Computed values

We ran r2SCAN+rVV10 shifted to the HSE06 gap on Ga2PaBr6 [R-3, #148] and found that its ordinary index no at 589 nm (E ⊥ c) is 1.98 and its real part of the refractive index for E ∥ c at 589 nm is 1.99.
When LaPtAuSn2 [P21/m, #11] is calculated with r²SCAN, the unscreened Drude plasma frequency ħω_p is 4.87 eV, the smallest principal value of unscreened ħω_p is 4.06 eV, the lowest plasmon frequency is 12.04 eV, the opaque-surface solar absorptance α_sol is 44 %, the visible light transmission (VLT) through a 10 nm film is 28 % and the hyperbolic spectral bandwidth Δ(ħω) is 0.00 eV.